Calculated properties

- intermetallic TaNbW4Mo2 (space group P-4m2, no. 115): PBEsol cell volume V 127.5 Å³, number of formula units Z 1, volume per atom 15.94 Å³
- KPb2PCl2 (space group P-6m2, no. 187): r2SCAN cell volume V (Z = 1) 173.7 Å³